First-principles data

Formula	Space group	Method	Electron λ_mfp (300 K, r2SCAN, any SOC correction applied) [nm]	Electron-phonon resistivity ρ_e-ph at T = 300 K [micro-ohm cm]
hexagonal Ni2Zn3Zr	P6/mmm	phonons alone in r2SCAN, at 300 K	4.7	30.29